- Bi15AuO8F32 (space group P1): r²SCAN+rVV10 magnetic moment 0.00 μB/formula unit
- AlDy$_2$FrO$_5$ (space group Pnma): r²SCAN (remark: 4f moments left out) magnetic moment 0.00 μB/formula unit
- vanadium(III) borate (VBO$_3$) (space group R-3): TPSS (remark: not the ground state) magnetic moment 0.00 μB/formula unit
- FeHfMg$_4$ (space group F-43m): HSE (remark: not the ground state) magnetic moment 0.66 μB/formula unit
- MoNi2Si2 (space group P21/m): r²SCAN magnetic moment 0.00 μB/formula unit
- BHfO$_5$Rh (space group P-42$_1$m): r²SCAN magnetic moment 0.00 μB/formula unit
- Bi$_8$Ga$_{16}$S$_{31}$Te (space group P1): r²SCANh magnetic moment 0.00 μB/formula unit
- double perovskite Ba$_2$CoO$_6$Re: r²SCAN magnetic moment 0.00 μB/formula unit
- iron sesquioxide (Fe$_2$O$_3$) (space group C2/m): r²SCANh magnetic moment 0.00 μB/formula unit
- Cs$_3$Te$_6$TlU$_2$ (space group C2/m): r²SCAN+rVV10 magnetic moment 4.00 μB/formula unit
- HoRh3B (space group Pm-3m): GGA-PBE (remark: 4f moments left out) magnetic moment 0.00 μB/formula unit
- SmSeO<sub>3</sub>F (space group P2<sub>1</sub>/m, no. 11): r²SCAN (remark: 4f moments left out) magnetic moment 0.00 μB/formula unit